DFT results

Within r2SCAN+rVV10 with HSE06 band edges, the hexagonal CuI(10-10)/SrCaSi(001) heterointerface is found to have an Ev(CuI) - Ev(SrCaSi) of -1.42 eV and an Ec(CuI) - Ec(SrCaSi) of 0.331 eV.
Within r2SCAN, dicalcium aluminate [Ima2] (300 K) is found to have a κL of 5.5 W m⁻¹ K⁻¹, a monoisotopic lattice thermal conductivity of 5.5 W m⁻¹ K⁻¹, a phonon thermal conductivity κph in grains of size 100 nm of 4.0 W m⁻¹ K⁻¹, a lattice heat diffusivity of 2.1 mm²/s, a ρc_v of 2.67 MJ/(m³ K) and an anharmonic phonon linewidth as a percentage of phonon frequency (weighted by heat capacity) of 3.3.
Within HSE06, Gd3S2F4 [I4/mmm] is found to have a total magnetic moment per atom of 2.34 μ_B/atom.
Within r2SCAN, CdPt3O6 [Cmmm] is found to have a volume per atom of 11.7 Å^3/atom.
La8CuSn2 [C2/m] was studied in r2SCAN, where its bulk modulus B equals 35 GPa.
Within r2SCAN, La2Si3O9 [P6_3/m] is found to have a mean Bader effective charge QB of La of 2.27 e, a mean Bader effective charge QB of Si of 3.32 e and a mean Bader effective charge QB of O of -1.61 e.
Within r2SCAN, CaAgAl4 [Cmcm] is found to have a volume per atom of 19.4 Å^3/atom.
An oxygen self-interstitial in Ta2O3(TeO3)2 [P2_1/c] was studied in r2SCAN with HSE06 band edges (remark: further charges may be stable), where its zero-phonon line for electron capture in charge state +1 equals 2.67 eV, its Franck-Condon shift dFC for capture of an electron by a center of charge +1 equals 1.79 eV and its mean phonon energy ħω for electron capture at q = +1 equals 62 meV.
ordered Ba0.5Ca0.5Pt2 [F-43m] was studied in r2SCAN, where its formation energy equals -0.89 eV atom⁻¹.
Within r2SCAN+rVV10, CoGa3(100)/AlAs(100) (remark: this method failed a lab check: work of separation) is found to have a work of separation (WoS) of 1.70 J m⁻².
Within AM05, PbNbO3 [Pm-3m] is found to have a min. optical phonon freq. at Γ (imag. as negative) of 20.05 1/cm.
Within r2SCAN, HfTaFeCo [F-43m] is found to have a total magnetic moment per atom of 0.49 μ_B/atom.